Calculated properties

formula  space group  system  theory  remark  result
C5H9NSe3S  P1  -  r2SCAN+D3(BJ)  -  formation energy 0.01 eV per atom
Hf6RuTe2  P-62m  -  DFT (r2SCAN)  -  interband ε2 (0.5 eV) 35; interband ε2 (0.75 eV) 38; interband ε2 (1 eV) 31; interband ε2 (1.25 eV) 33; interband ε2 (1.5 eV) 32; interband ε2 (2 eV) 20
tetragonal KN3  I4/mcm  hole-type charge carriers  r2SCAN + spin-orbit coupling  -  highest power factor over relaxation time (300 K) 9.5 ×10¹⁰ W/(m K² s); highest power factor over relaxation time (600 K) 24 ×10¹⁰ W/(m K² s); highest power factor over relaxation time (900 K) 31 ×10¹⁰ W/(m K² s)
Al3InPAsSb2  Amm2  -  DFT (r2SCAN)  -  lowest optical phonon at the zone centre (negative if imaginary) 55.79 cm⁻¹
Rb2CaCuBr6  P4/mmm  -  r2SCAN+rVV10  -  net magnetic moment 0.00 μB per atom
Mg(XeF2)2(AsF6)2  Pbam  -  r2SCAN+rVV10  -  energy above hull 0.0 meV/atom; cohesive energy 3.14 eV/atom; density 3.70 g/cm³; formation energy with spin-orbit coupling -2.094 eV/atom
pyrochlore Lu2Sn2O7  -  Cl_{O} defect, site 8a at 0.12 0.12 0.12, in the growth that favours it most  r2SCAN with HSE06 band edges  further charges may be stable  formation energy with Fermi level at valence band top (charge +1) 0.15 eV; formation energy with Fermi level at valence band top (charge -1) 8.54 eV
AlSnSe2  I4/mcm  electron carriers  HSE06 + spin-orbit coupling  -  highest power factor over relaxation time (300 K) 0.19 ×10¹⁰ W/(m K² s); highest power factor over relaxation time (600 K) 0.34 ×10¹⁰ W/(m K² s); highest power factor over relaxation time (900 K) 0.67 ×10¹⁰ W/(m K² s)
MnTiVO4  Cm  -  DFT (PBEsol)  not the ground state  volume 10.2 Å³ per atom
LaSe2  P4bm  -  r2SCAN+rVV10  -  computed least direct gap 0.90 eV
clinoenstatite-type MgGeO3  -  -  DFT (r2SCAN)  -  isochoric specific heat at 298 K 0.611 J/(g K)
Ag2TeS3  Cc  -  r2SCAN+rVV10  -  density 5.39 g/cm³; energy above competing phases -5 meV/atom; cohesive energy 3.10 eV/atom
SnSi6C  Cm  -  GFN1-xTB (tight binding)  -  volume 19.5 Å³ per atom
(V0.125Nb0.875)2O5  C2/c  randomly mixed alloy  hybrid DFT (HSE06)  -  computed band gap with spin-orbit coupling 3.60 eV
CrTe2I  C2/m  nanosheet, 1 layer  MACE-MPA-0+D3(BJ) (machine-learned potential)  -  cleavage energy 0.44 J/m²
Na4Ba3As4  Immm  -  r2SCAN+rVV10  -  field gradient Vzz (Na) -0.40 ×10²¹ V/m²; field gradient's asymmetry (Na) 0.90; quadrupole coupling size (Na) 1.01 MHz; highest NQR line (Na) 0.569 MHz